PET-OMat-S (machine-learned potential) run on CdGeS2 (P4/mmm) finished: volume of the conventional unit cell (Z = 1) = 81.95 Å³
rev-vdW-DF2 run on Na2BaH3I (I4mm) finished: volume of the unit cell (Z = 2) = 305.6 Å³